diamond cubic Si (Fd-3m); r2SCAN meta-GGA; cell volume V (8 atoms): 160.9 Å³
TaSbO₅ (Amm2, no. 38); DFT (PBEsol); cell volume V (14 atoms): 193.3 Å³
MoW₂O₉ (Cmmm, no. 65); PET-MAD-S 1.6 (machine-learned potential); cell volume V (24 atoms): 357.5 Å³
PbSrSn₂O₆ (P4/mmm, no. 123); DFT (PBEsol); cell volume V (Z = 1): 134.8 Å³; volume per atom: 13.48 Å³